DFT results

formula  symmetry  case  method  remark  result
Ga3AlN4  Pm, #6  substitutional cobalt on the gallium site (Co_Ga), Wyckoff position 1b at (0.0, 0.5, 0.5)  r²SCAN with HSE06 band edges  -  ZPL (h⁺ capture at q = -1) 2.06 eV; lattice relaxation energy for hole capture by the -1 charge state 0.43 eV; avg. phonon energy (h⁺ capture at q = -1) 73 meV; lower-bound estimate of the Huang–Rhys parameter S for hole trapping in charge state -1 5.8; emission peak energy for radiative hole capture in charge state -1 1.63 eV
C6H7N3OS  P-1  -  r²SCAN+rVV10  -  electron density-of-states effective mass 10 m₀; N_C (300 K) 7.9e+20 per cm³; ΔE to next CB 0.00 eV; effective mass of a hole (m*_h) 2.6 m₀; density of states effective mass of holes 4.9 m₀; effective valence band density of states (300 K) 2.8e+20 per cm³
Rb2Li2ThS4  C2/m  -  r²SCAN+rVV10  -  electric field gradient V_zz at Rb -1.82 ×10²¹ V/m²; η_Q(Rb) 0.22; magnitude of the Rb quadrupole coupling constant 5.88 MHz; maximum rubidium nuclear quadrupole resonance (NQR) frequency 2.96 MHz; electric field gradient V_zz at Li 0.046 ×10²¹ V/m²; η_Q(Li) 0.97
CdPa2NpO8  I-4m2, #119  -  r²SCAN  -  convex hull distance ΔE_hull 0.0 meV/atom; cohesive energy E_c 6.83 eV atom⁻¹; calculated density 9.97 g/cc; ΔE_f with SOC -3.436 eV atom⁻¹
PmAgCr2O8  I-4m2, #119  -  HSE  4f levels left out  calculated band-gap energy 2.6 eV
Fr2UF7  C2/c, #15  -  r²SCAN+U  -  calculated band-gap energy 1.8 eV
Sc2Nb3Ge4  Pnma, #62  -  r²SCAN  -  elastic stiffness C11 277 GPa; elastic stiffness C12 71.2 GPa; elastic stiffness C13 80.2 GPa; elastic stiffness C22 282 GPa; elastic stiffness C23 89.1 GPa; elastic stiffness C33 262 GPa
TlMnCrI6  P312, #149  -  HSE  -  calculated minimum vertical gap between the valence and conduction bands 1.41 eV; calculated band-gap energy (incl. SOC) 1.02 eV
matsubaraite (Sr4Ti5Si4O22)  C2/m, #12  valence-band holes  r²SCAN + spin-orbit coupling  The holes are so heavy that they may hop rather than move in bands, which the calculation assumes  Seebeck coefficient at 600 K and a carrier concentration of 1e+18 cm⁻³ 729 μV K⁻¹; Seebeck coefficient at 600 K and a carrier concentration of 1e+19 cm⁻³ 530 μV K⁻¹; Seebeck coefficient at 600 K and a carrier concentration of 1e+20 cm⁻³ 332 μV K⁻¹; Seebeck coefficient at 600 K and a carrier concentration of 1e+21 cm⁻³ 129 μV K⁻¹
Ca5Pt2(110) surface  C2/c, #15  top layer Ca, then Pt  r²SCAN  -  specific surface energy 0.8 J m-2
Cu2MgGeTe4  I-42m  -  HSE  -  300 K lattice thermal conductivity (LTC) along a from the Peierls–Boltzmann equation using HSE06 6.03 W/(m·K); lattice thermal conductivity along the b axis at 300 K from the Boltzmann transport equation with HSE06 6.03 W/(m·K); component of the lattice thermal conductivity tensor along c at 300 K (DFT-HSE06, BTE) 4.92 W/(m·K); Λ at κ_cum/κ_L = 0.5 (HSE06 phonon BTE, 300 K) 109.2 nm; isotopically pure mean κ_L at 300 K (HSE06, BTE) 5.78 W/(m·K); 4-phonon scattering normalised by total scattering for heat-transporting modes at 300 K (phonon Boltzmann equation, HSE06 hybrid DFT) 17.4 %
PdPt3S8  R-3m, #166  -  r²SCAN+rVV10 and r²SCAN  -  strongest IR peak position 317 cm^-1; band strength A of the most intense IR absorption 1193 km/mol; total IR intensity 1469 km/mol; highest longitudinal-optic (LO) polar mode frequency 333 cm^-1
UNI  P4/nmm, #129  -  rev-vdW-DF2+SOC  -  total magnetic moment per atom 0.5 μB per atom
InSnS2Br  P2_1/m, #11  -  r²SCAN+rVV10  -  m_e* at 7° from c 0.23 m₀; m_e*[010] 0.76 m₀; m_e* at 7° from the (100) plane normal 2.2 m₀
Ca3BN3  P4/mmm, #123  -  r²SCAN  -  bulk modulus 88 GPa
Ba3Er4O9  R32, #155  -  r²SCAN  -  effective mass of electrons 0.96 m₀
CsScS2  C2/c, #15  -  derived from DFT (r²SCAN)  -  energy gap E_g of the r²SCAN calculation used as input to G₀W₀ 2.89 eV
Y3Au3Sb4  I-43d, #220  substitutional tin on the antimony site (Sn_Sb)  r²SCAN with HSE06 band edges  further charges may be stable  (2+/0) CTL above the VBM 0.17 eV; (2+/0) CTL below the CBM 0.80 eV; acceptor ionization energy (0/-) 0.19 eV; (0/-) CTL below the CBM 0.78 eV
film of V3Bi on a-HfSiO4  -  -  r²SCAN with HSE06 band edges  a learned potential made the glass; doubtful  Schottky barrier height for holes 4.55 eV
Mn6Si2B  P-62m, #189  -  r²SCAN  -  formation energy per atom -0.3 eV atom⁻¹
Mg6CrVO8  P4/mmm, #123  -  r²SCAN+U  -  average Mg Bader charge 1.75 e; average Cr Bader charge 1.40 e; average V Bader charge 1.47 e; average O Bader charge -1.67 e
SrNiCuSi  P-3m1  -  r²SCAN  -  product of resistivity and electron mean free path along the least favourable axis 106 ×10⁻¹⁶ Ω m²
MgSb2Te4  C2/m  -  r²SCAN+rVV10  -  formation energy per atom -0.3 eV atom⁻¹
BaMg2Bi2  P-3m1, #164  substitutional iron on the magnesium site (Fe_Mg), defect formation energy minimized over growth conditions  r²SCAN+rVV10 with HSE06 band edges  -  energy of defect formation with the Fermi level at the gap centre 1.56 eV